DFT results

CoCs3Fe3O8 [P1] by HSE06 => total magnetic moment 0.00 μB/formula unit
Ca5La4Pd6 [R3] by r2SCAN => magnetic moment 0.00 μB per formula unit
N4ScZr3 [Cmmm] by r2SCAN => total moment μ_tot 0.00 μB per formula unit
As7Co3Cu9Y2 [P-6] by PBE => total magnetic moment per formula unit 0.06 μB
K2Pt [Fm-3m] by r2SCAN => total spin moment 0.00 μB/formula unit
KNb2O6Sr [P4/mmm] by r2SCAN => total spin moment 0.00 μB/formula unit
Pu5S6 [C2/m] by r2SCAN => magnetic moment 27.93 μB per formula unit
CoFeMoSi [F-43m] by HSE06 (remark: another spin order may be lower) => total spin moment per formula unit 2.92 μB
spinel LiO4Ti2 by r2SCAN (remark: the magnetic order is undecided) => total spin moment 0.58 μB per formula unit
BiIn2Te [R-3m] by r2SCAN => total magnetic moment per formula unit 0.00 μB
NiPt7 [Fm-3m] by LDA (remark: doubtful; other calculations of this phase find no net moment) => total spin moment per formula unit 1.53 μB
F2Hg3Se2 [I2_13] by r2SCAN+rVV10 => magnetic moment 0.00 μB per formula unit
In32O72Sc15Y [P3] by r2SCAN => total spin moment 0.00 μB per formula unit
C4ReSc3 [Immm] by r2SCAN => total spin moment 0.00 μB per formula unit
BaCuFO4P [P2_12_12_1] by r2SCAN => total moment μ_tot 1.00 μB per formula unit
Mn4CoAl5 [P4/mmm] by HLE17 (remark: other calculations of this phase find no net moment) => total magnetic moment per formula unit 11.92 μB
Cd2Cl3I3K2Te4W2 [R3] by r2SCAN+rVV10 => total magnetic moment 0.00 μB per formula unit
CuO9Rh2Sr4 [C2] by r2SCAN => net magnetic moment 1.67 μB per formula unit
BeOsRhSi [I4/mmm] by r2SCAN => total magnetic moment per formula unit 0.00 μB
Zn3Sc2N4 [P4/mmm] by r2SCAN => magnetic moment 0.00 μB per formula unit
AgF6K2Mn [Fm-3m] by LAK (remark: another spin order may be lower) => total moment μ_tot 4.0 μB per formula unit
F24H4NRhZn4Zr3 [P1] by r2SCAN+rVV10 => total spin moment per formula unit 0.00 μB
H6Na2NiTi [P4/mmm] by PBEsol (remark: the magnetic order is undecided) => total spin moment 0.31 μB/formula unit
Al4Fe4NiW [P4/nmm] by r2SCAN (remark: the magnetic order is undecided) => net moment 0.00 μB/formula unit
Br4HgLi2 [Pmn2_1] by r2SCAN+rVV10 => magnetic moment 0.00 μB/formula unit
rhombohedral SbI3 [R-3] by r2SCAN+rVV10 => total spin moment per formula unit 0.00 μB
CuGa2ITe3 [Cm] by r2SCAN+rVV10 => magnetic moment 0.00 μB/formula unit
F6InSbV [P3] by r2SCAN => total magnetic moment per formula unit 3.00 μB
C3O9Sr2Tl2 [I2_13] by r2SCAN => magnetic moment 0.00 μB per formula unit
Ba2Sb [I4/mmm] by r2SCAN => total magnetic moment per formula unit 0.00 μB
K2BrCl [Cm] by HSEsol => total moment μ_tot 0.00 μB per formula unit
PoSi [R3m] by r2SCAN+rVV10 => total spin moment per formula unit 0.00 μB